- NaInW2O8 (sodium indium tungstate) [P2/c, monoclinic]: r²SCAN cell volume 296.2 Å³, number of formula units Z 2
- barium yttrium zinc oxide BaY2ZnO5 [Pnma, orthorhombic]: r2SCAN+D3 volume of the unit cell 492.8 Å³, number of atoms in the cell 36
- magnesium zinc selenide MgZnSe2 [P-4m2, tetragonal]: PET-OMAD-S (machine-learned potential) volume of the unit cell 96.90 Å³, number of formula units Z 1, volume per atom 24.23 Å³
- BeZrN2 [P3m1]: r²SCAN unit cell volume 42.56 Å³, number of atoms in the cell 4, volume per atom 10.64 Å³
- Ta-Nb-W compound TaNbW [Fmm2, orthorhombic]: PBEsol volume of the unit cell 202.1 Å³, number of atoms in the cell 12, volume per atom 16.84 Å³
- Hf2I3Br3 [Pmmn, orthorhombic]: r2SCAN+D4 unit cell volume (16 atoms) 571.8 Å³
- LiLaI2 [P63/mmc]: r2SCAN+rVV10 unit cell volume 239.3 Å³, number of atoms in the cell 8
- Cs2CaH2F2 [I4/mmm, tetragonal]: BEEF-vdW volume of the conventional unit cell (14 atoms) 340.5 Å³
- Si [Ia-3]: GFN1-xTB (tight binding) volume of the conventional unit cell 322.4 Å³, number of atoms in the cell 16
- ThCr2Si2C [P4/mmm]: r²SCAN conventional cell volume (Z = 1) 87.24 Å³
- Rb2KZrTeBrF4 [I4mm, tetragonal]: r²SCAN cell volume V 563.0 Å³, number of formula units Z 2, volume per atom 28.15 Å³
- gallium indium antimonide Ga2InSb2 [P-3m1, trigonal]: r2SCAN+SOC unit-cell volume 137.7 Å³, number of formula units Z 1